Simulation summary

When TiNbMn intermetallic (space group Imma) is calculated with r2SCAN, the reflectance at 450 nm is 54 %, the reflectance at 550 nm is 61 %, the reflectance at 633 nm is 62 % and the reflectance at 650 nm is 62 %.
When CaVRu2 (space group P4/mmm) is calculated with r2SCAN, the magnetic moment is 0.00 μB/atom.
When CuFeCr4S8 (copper iron chromium sulfide) (space group F-43m) is calculated with r2SCAN, the average spin moment per Fe atom including induced moments is 4.33 Bohr magnetons and the average spin moment per Cr atom including induced moments is 2.83 Bohr magnetons.
When ScGeTaO6 (space group P4_2nm) is calculated with GAM, the calculated E_gap is 2.49 eV.
When K2Mn(SO4)2·4H2O (space group P-1) is calculated with r²SCAN+U, the opposite-spin valence band edge below the VBM is 1.07 eV and the CBM offset between the two spin channels is 0.19 eV.
When SrCa4Au2 intermetallic (space group P2_1/m) is calculated with r2SCAN, the density of states at the Fermi level with spin-orbit coupling is 0.79 per eV per atom.
We ran rVV10 on NbSn2Se2S4 (space group C2/m) and found that its volume is 24.1 Å³/atom.
When CaAgSbTe3 (space group P2_1/m) is calculated with r²SCAN + SOC, the electronic band gap at the r2SCAN+SOC level is 0.70 eV.
We ran r²SCAN+rVV10 on a C22H34Co2N2O20(10-1) slab (space group P-1) (top layer H, then CO and O, from the bulk band edges) and found that its CBM depth below vacuum is 3.18 eV.
When the Pt(111)–single-layer PdSe2 interface is calculated with r²SCAN+rVV10 (remark: the sheet didn't stay whole), the energy per unit area to separate the interface into unrelaxed slabs is 1.753 J/m2, the interlayer distance is 2.195 Å, the work function Φ of the contact is 5.848 eV and the change in E_vac after adding the 2D layer is -0.755 eV.
When Bi substituting for W in Cr2Ti2WC5 (space group R-3m) (1 in 4) is calculated with PBEsol, the mean density of states in a window of roughly ±0.4 eV centred on EF is 0.518 states/eV per atom, the spin polarisation of the electronic states near the Fermi level is 21.68 %, the total magnetic moment per cell is 8.151 Bohr magnetons and the maximum local spin moment is 1.159 Bohr magnetons.
When Ag2CoI4 (silver cobalt iodide) (space group I-42m) is calculated with r²SCAN+U+rVV10, the magnetic moment is 0.00 μB/atom.